formula & symmetry & system & functional & result \\
\hline
Sc$_4$SbTeSe$_2$ & P2/m & - & r2SCAN meta-GGA & E$_{form}$ -1.50 eV/atom \\
Ag6RuF12 & R-3 & - & r2SCAN meta-GGA & net magnetic moment μ 0.00 μ_B/atom \\
In$_7$As$_2$Sb$_5$ & R3m & -0.75% uniaxial strain along [11-20] & HSE06 hybrid DFT & cell volume per atom 33.0 Å^3/atom \\
Th$_2$CoAu & P2$_1$/m & - & r2SCAN meta-GGA & cell volume per atom 23.8 Å^3/atom \\